First-principles data

ZnMnSnO4 in Imma, No. 74
functional: r2SCAN+U
quadrupole coupling size (Mn): 26.2 MHz
highest NQR line (Mn): 7.70 MHz
field gradient Vzz (Sn): -9.71 ×10²¹ V/m²
field gradient's asymmetry (Sn): 0.66

Au3InGaSb in P2_1/m, No. 11
functional: r2SCAN
quadrupole coupling size (Ga): 15.1 MHz
highest NQR line (Ga): 7.67 MHz
field gradient Vzz (Sb): 3.57 ×10²¹ V/m²
field gradient's asymmetry (Sb): 0.20
quadrupole coupling size (Sb): 46.8 MHz
highest NQR line (Sb): 13.9 MHz

MoRu4Al3 in P4/mmm, No. 123
functional: r2SCAN
quadrupole coupling size (Ru): 29.5 MHz
highest NQR line (Ru): 8.84 MHz

CaIn2Te4 in I4/m, No. 87
functional: r2SCAN+rVV10
quadrupole coupling size (In): 39.4 MHz
highest NQR line (In): 6.56 MHz
field gradient Vzz (Te): -33.8 ×10²¹ V/m²
field gradient's asymmetry (Te): 0.27

CsCaI2Cl in P4/mmm
functional: r2SCAN+rVV10
quadrupole coupling size (Ca): 2.83 MHz
highest NQR line (Ca): 0.607 MHz
field gradient Vzz (I): 11.7 ×10²¹ V/m²
field gradient's asymmetry (I): 0.49
quadrupole coupling size (I): 195 MHz
highest NQR line (I): 56.2 MHz

TiCrP in Pnma
functional: r2SCAN
quadrupole coupling size (Cr): 7.74 MHz
highest NQR line (Cr): 3.91 MHz
field gradient Vzz (P): 0.98 ×10²¹ V/m²
field gradient's asymmetry (P): 0.84

CaMg14MnO16 in Pmmm, No. 47
functional: r2SCAN+U
quadrupole coupling size (Mn): 36.1 MHz
highest NQR line (Mn): 9.86 MHz

C14H16Cl2PtS2 in P-1, No. 2
functional: r2SCAN+rVV10
quadrupole coupling size (Cl): 42.9 MHz
highest NQR line (Cl): 21.6 MHz

BaCaCuTe3 in Cmcm, No. 63
functional: r2SCAN+rVV10
quadrupole coupling size (Ca): 0.357 MHz
highest NQR line (Ca): 0.075 MHz
field gradient Vzz (Cu): 0.84 ×10²¹ V/m²
field gradient's asymmetry (Cu): 0.10
quadrupole coupling size (Cu): 4.44 MHz
highest NQR line (Cu): 2.22 MHz

SrLaPt2 in Amm2, No. 38
functional: r2SCAN
quadrupole coupling size (La): 13.9 MHz
highest NQR line (La): 2.69 MHz

tetragonal LaOCl
functional: r2SCAN
quadrupole coupling size (O): 0.105 MHz
highest NQR line (O): 0.031 MHz
field gradient Vzz (Cl): -0.64 ×10²¹ V/m²
field gradient's asymmetry (Cl): 0.00
quadrupole coupling size (Cl): 1.26 MHz
highest NQR line (Cl): 0.632 MHz

La2Pt2Al in C2/c, No. 15
functional: r2SCAN
quadrupole coupling size (Al): 3.22 MHz
highest NQR line (Al): 0.963 MHz

KPd2Sb2 in C2/m, No. 12
functional: r2SCAN+rVV10
quadrupole coupling size (Pd): 67.9 MHz
highest NQR line (Pd): 18.5 MHz
field gradient Vzz (Sb): 22.4 ×10²¹ V/m²
field gradient's asymmetry (Sb): 0.03
quadrupole coupling size (Sb): 294 MHz
highest NQR line (Sb): 88.1 MHz

KCuCoCl5 in C2/c, No. 15
functional: r2SCAN+U+rVV10
quadrupole coupling size (Cu): 74.5 MHz
highest NQR line (Cu): 37.3 MHz
field gradient Vzz (Co): -2.23 ×10²¹ V/m²
field gradient's asymmetry (Co): 0.82
quadrupole coupling size (Co): 22.7 MHz
highest NQR line (Co): 4.50 MHz

Nb2V3As2 in C2/m, No. 12
functional: r2SCAN
quadrupole coupling size (As): 37.0 MHz
highest NQR line (As): 18.7 MHz

C14H15ClN2O2S in P-1, No. 2
functional: r2SCAN+rVV10
quadrupole coupling size (Cl): 68.5 MHz
highest NQR line (Cl): 34.3 MHz

Sr2Pt3ZnGa4 in P-4m2
functional: r2SCAN
quadrupole coupling size (Zn): 2.71 MHz
highest NQR line (Zn): 0.813 MHz

Mn2AlSi in I4/mmm
functional: r2SCAN
quadrupole coupling size (Al): 7.22 MHz
highest NQR line (Al): 2.17 MHz
field gradient Vzz (Si): -0.37 ×10²¹ V/m²
field gradient's asymmetry (Si): 0.00

TiPtIn in P-62m, No. 189
functional: r2SCAN
quadrupole coupling size (In): 192 MHz
highest NQR line (In): 32.1 MHz

CaLa2F8 in C2/m, No. 12
functional: r2SCAN
quadrupole coupling size (La): 40.7 MHz
highest NQR line (La): 8.68 MHz

HfZrSi in Ima2
functional: r2SCAN
quadrupole coupling size (Zr): 13.5 MHz
highest NQR line (Zr): 3.91 MHz
field gradient Vzz (Si): 4.53 ×10²¹ V/m²
field gradient's asymmetry (Si): 0.00

LaPdCd2 in Cmcm, No. 63
functional: r2SCAN
quadrupole coupling size (Pd): 254 MHz
highest NQR line (Pd): 74.1 MHz
field gradient Vzz (Cd): -2.59 ×10²¹ V/m²
field gradient's asymmetry (Cd): 0.98

Hf2TiPd2Al5 in P4/mbm, No. 127
functional: r2SCAN
quadrupole coupling size (Ti): 6.44 MHz
highest NQR line (Ti): 1.38 MHz
field gradient Vzz (Pd): 5.55 ×10²¹ V/m²
field gradient's asymmetry (Pd): 0.55
quadrupole coupling size (Pd): 88.6 MHz
highest NQR line (Pd): 25.2 MHz

RbMgPuCl6 in P-31c, No. 163
functional: r2SCAN+U
quadrupole coupling size (Mg): 0.429 MHz
highest NQR line (Mg): 0.124 MHz
field gradient Vzz (Cl): -4.55 ×10²¹ V/m²
field gradient's asymmetry (Cl): 0.38
quadrupole coupling size (Cl): 9.00 MHz
highest NQR line (Cl): 4.61 MHz